Calculated properties

* CoMnS$_{2}$ (R3m): r²SCAN+rVV10 maximum local magnetic moment 3.99 μB, magnetisation μ$_{0M}$ 0.00 T, energy by which FM order is favored over the best competing order -250 meV per magnetic atom
* Ca$_{5}$Mn$_{4}$O$_{9}$ (I4/mmm): r²SCAN+U maximum local magnetic moment 4.28 μB, magnetisation μ$_{0M}$ 0.00 T, energy by which FM order is favored over the best competing order -20.6 meV per magnetic atom
* Cs$_{4}$Rb$_{2}$Np$_{2}$O$_{9}$ (R-3m): r²SCAN maximum local magnetic moment 1.04 μB, magnetisation μ$_{0M}$ 0.00 T, energy by which FM order is favored over the best competing order -15 meV per magnetic atom
* ZnMn$_{2}$F$_{6}$ (Pbcn): r²SCAN maximum local magnetic moment 4.21 μB, magnetisation μ$_{0M}$ 0.00 T, energy by which FM order is favored over the best competing order -17 meV per magnetic atom